Formula	Symmetry	Method	K0 [GPa]
Zn2GeSiN4	P21	DFT-r2SCAN	200